| compound | space group | system | theory | remark | surface formation energy [J/m2] |
|---|---|---|---|---|---|
| tetragonal BaAl₂Ge₂(1 1 6) | I4/mmm | - | DFT-r2SCAN | - | 0.69 |
| tetragonal Ca₃Ag₂Zn(1 0 1) | P4/mmm | 10.3-Å-thick slab | r²SCAN+SOC | doubtful: it includes the strain energy of another functional's geometry | 0.84 |
| orthorhombic CuScZrS₄(0 1 1) | Imma | outermost layer a half-occupied layer of Sc, subsurface Cu | DFT-r2SCAN | - | 0.70 |
| MoTc2Si | P42/mmc | (210) surface | DFT-r2SCAN | - | 2.34 |
| trigonal Mo₂Tc(112̄1) | P3̄m1 | - | r²SCAN+rVV10 | - | 3.45 |
| D023 ZrAl₃(1 1 4) | - | outermost layer ZrAl₃, subsurface ZrAl₃ | DFT-r2SCAN | - | 1.50 |
| Sc2SiP | Cmcm | (010) surface | r²SCAN+rVV10 | - | 1.17 |
| rhombohedral Zn₃Al₂Te₆(101̄1) | R3 | - | DFT-r2SCAN | - | 0.44 |